Simulation summary

crystal, symmetry, case, theory, drift mobility at 300 K [cm² V⁻¹ s⁻¹], density-of-states-weighted mobility at 300 K [cm² V⁻¹ s⁻¹], carrier diffusion coefficient at 300 K [cm²/s], transport lifetime τ_tr at 300 K [fs], "percentage of resistivity due to acoustic-phonon scattering, rounded to the nearest 5 percent", conductivity effective mass m*_c at T = 300 K [m0]
cubic Cd₃ZnTe₄, P4̄3m, electrons as charge carriers, PBEsol on HSE06 bands with spin–orbit coupling, 1400, 46, 36, 86, 0.00, 0.11